Calculated properties

When La2W3O12 (P-1) is calculated with r2SCAN0, the total magnetic moment per formula unit is 0.00 μB.